{"formula": "HfV2N", "sg": "P4/nmm, no. 129", "xc": "AM05", "density of states within about 0.2 eV of the Fermi level [states/eV per atom]": 0.894}
{"formula": "ScCl3", "sg": "R-3", "case": "at 600 K", "xc": "r2SCAN+rVV10", "median free path (heat carriers) [nm]": 6.8, "median speed (heat carriers) [km/s]": 2.2, "median lifetime (heat carriers) [ps]": 2.8}
{"formula": "β-SrAl2O4", "sg": "P63, no. 173", "xc": "r2SCAN meta-GGA", "mean Bader charge (Sr) [e]": 1.66, "mean Bader charge (Al) [e]": 2.56, "mean Bader charge (O) [e]": -1.69}
{"formula": "Cu2CdSiTe2Se2", "sg": "Fmm2", "case": "(111) surface", "xc": "r2SCAN+rVV10", "surface energy [J/m2]": 0.52}